Calculated properties

LDA run on Os (space group P63/mmc), +2.25% biaxial strain in the (0001) plane, other dimensions held finished: density of states within about 0.2 eV of the Fermi energy = 0.609 states/eV per atom, mean Fermi speed = 7.591 10⁵ m/s
r2SCAN+SOC run on Mo2N (space group P42/mnm, tetragonal) finished: density of states within about 0.2 eV of the Fermi energy = 0.656 states/eV per atom
GGA-PBE run on rock-salt YS (space group Fm-3m, cubic) finished: density of states within about 0.2 eV of the Fermi energy = 0.446 states/eV per atom, mean Fermi speed = 8.977 10⁵ m/s
optB88-vdW run on NiPtCu2 (space group I4/mmm, tetragonal) (remark: doubtful) finished: density of states within about 0.2 eV of the Fermi energy = 1.052 states/eV per atom
GGA-PBEsol run on CaRu2P2 (space group I4/mmm, tetragonal) finished: density of states within about 0.2 eV of the Fermi energy = 0.287 states/eV per atom, direction-averaged Drude plasma frequency = 4.221 eV, basal-plane Drude plasma energy ħω_p = 3.892 eV, c-axis Drude plasma frequency = 4.811 eV, mean ρ0 × λ over crystal directions = 17.34 10⁻¹⁶ Ω m², resistivity–mean free path product in the basal plane = 20.20 10⁻¹⁶ Ω m²
r²SCAN run on AuAg2Sb (space group P3m1, trigonal) finished: density of states within about 0.2 eV of the Fermi energy = 0.315 states/eV per atom, direction-averaged Drude plasma frequency = 8.315 eV, basal-plane Drude plasma energy ħω_p = 8.751 eV, c-axis Drude plasma frequency = 7.365 eV, mean ρ0 × λ over crystal directions = 9.596 10⁻¹⁶ Ω m², resistivity–mean free path product in the basal plane = 8.655 10⁻¹⁶ Ω m²
WC run on fcc Al finished: density of states within about 0.2 eV of the Fermi energy = 0.391 states/eV per atom
optB88-vdW run on hexagonal WC (space group P-6m2) finished: density of states within about 0.2 eV of the Fermi energy = 0.144 states/eV per atom
LDA run on LiPd2Sn (space group Fm-3m, cubic) finished: density of states within about 0.2 eV of the Fermi energy = 0.387 states/eV per atom, mean Fermi speed = 8.825 10⁵ m/s, Hill-averaged shear modulus GH = 24.10 GPa, Young's modulus E in the Hill approximation = 68.34 GPa, second-order elastic constant C11 = 143.1 GPa, second-order elastic constant C12 = 136.2 GPa
r²SCAN run on CaF2-type PtAl2 finished: density of states within about 0.2 eV of the Fermi energy = 0.373 states/eV per atom, mean Fermi speed = 10.42 10⁵ m/s, direction-averaged Drude plasma frequency = 8.146 eV, mean ρ0 × λ over crystal directions = 8.229 10⁻¹⁶ Ω m²
PW91 run on CoNiSi2 (space group Pmn21, orthorhombic), (100) face, 9.5 Å thick film finished: density of states within about 0.2 eV of the Fermi energy = 0.426 states/eV per atom
PBE+D3 run on CrB-type CaSi (space group Cmcm, orthorhombic), +0.8% (001) biaxial strain finished: density of states within about 0.2 eV of the Fermi energy = 0.431 states/eV per atom, mean Fermi speed = 4.007 10⁵ m/s, energy relative to the unstrained structure = 1.148 meV atom⁻¹, average of the two in-plane principal stresses (tension taken as positive) = 0.952 GPa
PBE+D3(BJ) run on Sb2OTe2 (space group P4/nmm, tetragonal) (remark: doubtful) finished: density of states within about 0.2 eV of the Fermi energy = 0.062 states/eV per atom
LDA run on V2AlC MAX phase (space group P63/mmc), at 9 GPa finished: density of states within about 0.2 eV of the Fermi energy = 0.510 states/eV per atom
RPBE run on kotulskite (PdTe) (space group P63/mmc) finished: density of states within about 0.2 eV of the Fermi energy = 0.565 states/eV per atom
PW91 run on beta-tin Si finished: density of states within about 0.2 eV of the Fermi energy = 0.358 states/eV per atom, mean Fermi speed = 12.71 10⁵ m/s, direction-averaged Drude plasma frequency = 10.43 eV, basal-plane Drude plasma energy ħω_p = 10.34 eV, c-axis Drude plasma frequency = 10.62 eV, mean ρ0 × λ over crystal directions = 6.378 10⁻¹⁶ Ω m²